compound	space group	system	method	remark	calculated bandgap energy [eV]	experimental value
cubic MnRuNiAl	F-43m, No. 216	+2.25% strain applied along the [001] axis	hybrid DFT (HSE06)	-	0.00	-
rhombohedral RbErSeS	R3m, No. 160	-	hybrid DFT (HSE06)	4f levels left out	2.87	-
monoclinic Ag7PbP3S12	P2_1/c, No. 14	geometry: r2SCAN	B3LYP	it relaxed far from the starting structure	3.04	Ag7PbP3S12 (monoclinic): band gap 2.09 eV
triclinic Ag16Cu8MoP7Se32	P1, No. 1	-	hybrid DFT (HSE06)	-	0.84	-
rhombohedral ScWN3	R3c, No. 161	-	hybrid DFT (HSE06)	-	2.45	-
layered LiCoO2	R-3m, No. 166	using the r2SCAN+U-optimized structure	r2SCAN0	-	5.66	-
Li3Fe2TiO6	P-1	-	hybrid DFT (HSE06)	-	1.74	-
trigonal GdAu3O6	P-3, No. 147	-	hybrid DFT (HSE06)	-	3.27	-